Simulation summary

| compound | symmetry | functional | result |
|---|---|---|---|
| Au5BaSi2 | Pnma | r2SCAN meta-GGA | mean Bader effective charge Q_B of Ba 1.43 e; mean Bader effective charge Q_B of Au -0.64 e; mean Bader effective charge Q_B of Si 0.88 e |
| Fe2OF3 | C2 | r2SCAN+U | mean Bader effective charge Q_B of Fe 1.80 e; mean Bader effective charge Q_B of O -1.23 e; mean Bader effective charge Q_B of F -0.79 e |
| C15H20N2O | Cc | r2SCAN+rVV10 | mean Bader effective charge Q_B of C 0.12 e; mean Bader effective charge Q_B of H 0.05 e; mean Bader effective charge Q_B of O -1.26 e; mean Bader effective charge Q_B of N -0.84 e |
| Tl2SeBr6 | P21/c | r2SCAN+rVV10 | mean Bader effective charge Q_B of Tl 0.74 e; mean Bader effective charge Q_B of Se 0.86 e; mean Bader effective charge Q_B of Br -0.39 e |
| Sc6ZnS4 | Cmcm | r2SCAN meta-GGA | mean Bader effective charge Q_B of Zn -2.11 e; mean Bader effective charge Q_B of Sc 1.46 e; mean Bader effective charge Q_B of S -1.66 e |
| KCeGeS4 | P21 | r2SCAN+rVV10 | mean Bader effective charge Q_B of K 0.85 e; mean Bader effective charge Q_B of Ce 1.92 e; mean Bader effective charge Q_B of Ge 1.39 e; mean Bader effective charge Q_B of S -1.04 e |
| Y4AgTe2Se | P2/m | r2SCAN+rVV10 | mean Bader effective charge Q_B of Ag -2.05 e; mean Bader effective charge Q_B of Y 1.67 e; mean Bader effective charge Q_B of Te -1.51 e; mean Bader effective charge Q_B of Se -1.63 e |
| Heusler InAu2Lu | - | r2SCAN meta-GGA | mean Bader effective charge Q_B of Lu 1.75 e; mean Bader effective charge Q_B of Au -1.11 e; mean Bader effective charge Q_B of In 0.47 e |